{"compound": "Cl1 Ga1 O2 Sn1", "space_group": "P21/m", "method": "r2SCAN+rVV10", "electron effective mass [m_e]": 1.30}
{"compound": "C3Se2", "space_group": "Cmce", "method": "rev-vdW-DF2", "electron effective mass [m_e]": 0.95}
{"compound": "Cs3 Mo1 S3", "space_group": "C2/m", "method": "r2SCAN+rVV10", "electron effective mass [m_e]": 2.40}
{"compound": "C13H19AlCl2N2", "space_group": "C2/c", "method": "r2SCAN+rVV10", "electron effective mass [m_e]": 19.00}